Calculations on LaCoAsN (P4/nmm) with r2SCAN meta-GGA yield an incompressibility of 143 GPa. Calculations on the (101) surface of Hf5Rh4Zn (P4/mmm) (12.9 Å film) with r2SCAN meta-GGA yield a surface energy per unit area of 2.28 J/m2. With r²SCAN+U, we obtain for Ru2FeBa3O9 (P63mc) a n(Ba 5p) per atom summed over filled states of 5.9, a centre of gravity of the occupied Ba 5p states with respect to the Fermi energy of -11.80 eV, a n(Fe 3d) per atom summed over filled states of 5.7, a centre of gravity of the occupied Fe 3d states with respect to the Fermi energy of -6.43 eV, a n(Ru 4d) per atom summed over filled states of 5.7 and a centre of gravity of the occupied Ru 4d states with respect to the Fermi energy of -4.26 eV. Calculations on Fm-3m SrF2(111) on monolayer InSe with r²SCAN+rVV10 (remark: an idealized interface; this method failed its lab check) yield an inverse areal capacitance of the interface with ions held fixed of 7.5 m²/F and an EOT adder in the frozen-ion approximation of 2.6 Å. With r2SCAN meta-GGA, we obtain for Rh2MgSc (P4/mmm) a Drude plasma energy ħΩ_p of 5.58 eV, a r.m.s. Fermi speed of 7.26 ×10⁵ m/s, a product of electrical resistivity ρ and carrier mean free path λ of 11.8 ×10⁻¹⁶ Ω m², a minimum unscreened plasma frequency of 5.45 eV, a largest intraband plasma frequency of 5.65 eV and a ρλ product along the best axis of 11.7 ×10⁻¹⁶ Ω m². With r2SCAN meta-GGA, we obtain for HgZn5S4Te2 (R3) a minimum optical phonon frequency ω_min at the Γ point (imaginary modes negative) of 40.45 cm⁻¹. With r²SCAN+rVV10, we obtain for Cd2HgMgS4 (Pmn21) a cell volume per atom of 24.5 Å^3/atom. Calculations on TeSe2 (C2) (-0.8% [010] uniaxial strain) with r²SCAN+D3(BJ) yield a minimum optical phonon frequency ω_min at the Γ point (imaginary modes negative) of 103.7 cm⁻¹. Calculations on TaNa2KO4 (I-42m) with r2SCAN meta-GGA yield a cell volume per atom of 16.0 Å^3/atom. Calculations on Al5InN6 (P31m) with r2SCAN meta-GGA yield a ⟨ε∞⟩ of 4.617, a static refractive index n(0) averaged over directions of 2.149 and an extraordinary minus ordinary refractive index of 0.046. Calculations on Ni2YGe (R-3m) with r2SCAN meta-GGA yield a Drude plasma energy ħΩ_p of 5.47 eV, a r.m.s. Fermi speed of 5.60 ×10⁵ m/s, a product of electrical resistivity ρ and carrier mean free path λ of 10.0 ×10⁻¹⁶ Ω m², a minimum unscreened plasma frequency of 3.99 eV, a largest intraband plasma frequency of 6.07 eV and a ρλ product along the best axis of 8.18 ×10⁻¹⁶ Ω m². Calculations on Ba2Zn2GeSn (P-6m2) (+3% [0001] uniaxial strain, lateral dimensions fixed) with r2SCAN meta-GGA (remark: doubtful) yield an elastic strain energy of 4.573 meV/atom. With r²SCAN with HSE06 band edges, we obtain for an interstitial H atom (H_i) in HgMgS2 (P3m1) (under the most favorable growth conditions for the defect) a defect formation energy E^f for a mid-gap Fermi level of 0.93 eV. Calculations on positive charge carriers (holes) in TaAg3Te2Se2 (Cmm2) with HSE06+SOC yield a peak τ-scaled power factor σS²/τ at 300 K under the constraint abs(S) ≥ 100 μV K⁻¹ of 2.8 ×10¹⁰ W/(m K² s) and a peak τ-scaled power factor σS²/τ at 600 K under the constraint abs(S) ≥ 100 μV K⁻¹ of 17 ×10¹⁰ W/(m K² s). With r²SCAN+rVV10 and r²SCAN, we obtain for Zn2TeSe (P3m1) a maximum TSM electromechanical coupling k² of 0.7 %, a maximum effective transverse piezoelectric stress constant of a clamped thin film of 0.19 C/m2 and a largest piezoelectric energy harvesting (PEH) figure of merit of 0.4 GPa. With r²SCAN with HSE06 band edges, we obtain for the Lu vacancy (V_Lu) in M'-type TaLuO4 (under the most favorable growth conditions for the defect) (remark: further charges may be stable) a formation energy at the VBM for charge state +3 of 3.06 eV, a formation energy at the VBM for charge state +2 of 3.88 eV, a formation energy at the VBM for charge state +1 of 5.15 eV, a formation energy at the VBM for charge state 0 of 6.25 eV, a formation energy at the VBM for charge state -1 of 7.66 eV and a formation energy at the VBM for charge state -2 of 8.99 eV.